DFT results

Ru2SnSeS2 in Pc by GGA-PBEsol => conventional cell volume (12 atoms) 208.9 Å³
Sr2ZrSnO6 in I4/m by MACE-MPA-0 (machine-learned potential) => conventional cell volume (20 atoms) 280.7 Å³, volume per atom 14.04 Å³
Mg2TiPb in C2/m by r2SCAN+SOC => conventional cell volume 163.3 Å³, number of atoms in the cell 8, volume per atom 20.41 Å³
MgIn2Sn in P4/mmm by r2SCAN meta-GGA => conventional cell volume 98.84 Å³, number of formula units Z 1, volume per atom 24.71 Å³
Ga6As5Sb in Cm by GGA-PBEsol => conventional cell volume 573.2 Å³, number of formula units Z 2
KHSO4 in P21 by r2SCAN+rVV10 => conventional cell volume (14 atoms) 179.9 Å³, volume per atom 12.85 Å³
BaCaN in P-3m1 by vdW-DF3-opt2 => conventional cell volume (Z = 2) 167.6 Å³
TiZrO4 in Cmmm by GGA-PBE => conventional cell volume 142.5 Å³, number of atoms in the cell 12, volume per atom 11.87 Å³
D024 TiPd3 in P63/mmc by RPBE => conventional cell volume 248.0 Å³, number of atoms in the cell 16
Zr2TiN3 in Immm by r2SCAN+D3(BJ) => conventional cell volume 133.8 Å³, number of formula units Z 2, volume per atom 11.15 Å³
Ba2PtNiSb2 in P-6m2 by GGA-PBEsol => conventional cell volume (Z = 1) 168.5 Å³
Sc2In2GaN5 in C2/m by PET-OMat-S (machine-learned potential) => conventional cell volume 236.8 Å³, number of formula units Z 2, volume per atom 11.84 Å³
Na in Im-3m by r2SCAN meta-GGA => conventional cell volume (2 atoms) 77.06 Å³, volume per atom 38.53 Å³
Eu2Ir2AsP in Pmc21 by r2SCAN meta-GGA => conventional cell volume 250.4 Å³, number of formula units Z 2
Bi6O8Te in R-3 by GGA-PBEsol => conventional cell volume (hexagonal axes) 899.8 Å³, number of formula units Z 3
BaCO3 in R3m by r2SCAN meta-GGA => conventional cell volume (hexagonal axes) 224.8 Å³, number of atoms in the cell 15
CdBr2 in P3m1 by HSE06+D3(BJ) => conventional cell volume 251.8 Å³, number of formula units Z 3
Pb3Sn3SeTe5 in P2/m by GGA-PBEsol => conventional cell volume (Z = 1) 377.1 Å³, volume per atom 31.43 Å³
Ag2HgSiSe4 in Pmn21 by GGA-PBEsol => conventional cell volume 400.4 Å³, number of formula units Z 2, volume per atom 25.03 Å³
Ni3NbO6 in C2/c by r2SCAN+U => conventional cell volume 837.6 Å³, number of formula units Z 8
Sn3GeO4 in Cm by rev-vdW-DF2 => conventional cell volume 274.7 Å³, number of formula units Z 2
PbHg4SeTe4 in R3m by PET-OMAD-S (machine-learned potential) => conventional cell volume (hexagonal axes) 1059 Å³, number of atoms in the cell 30
Cu3VSe3S in R3m by DFT-LDA => conventional cell volume (hexagonal axes, Z = 3) 470.7 Å³
PtGaI7 in P-1 by r2SCAN+D4 => conventional cell volume 698.2 Å³, number of formula units Z 2, volume per atom 38.79 Å³
Pd in R-3m by r2SCAN meta-GGA => conventional cell volume (hexagonal axes, 9 atoms) 135.1 Å³
CI3F3Si in C2/m by r2SCAN+D3(BJ) => conventional cell volume 913.1 Å³, number of atoms in the cell 32
KCuMoO4(OH) in Pnma by r2SCAN meta-GGA => conventional cell volume 482.0 Å³, number of formula units Z 4
InAlP2 in Pmm2 by r2SCAN meta-GGA => conventional cell volume (12 atoms) 275.2 Å³, volume per atom 22.93 Å³
NaI·H2O in Pmma by r2SCAN+rVV10 => conventional cell volume 183.1 Å³, number of formula units Z 2, volume per atom 18.31 Å³
half-Heusler ErPdSb by GGA-PBE => conventional cell volume (12 atoms) 282.6 Å³, volume per atom 23.55 Å³
TiMoS3Se in P3m1 by optB88-vdW => conventional cell volume (Z = 1) 116.9 Å³
MnCo3 in P63/mmc by HSE06 hybrid DFT => conventional cell volume (Z = 2) 104.1 Å³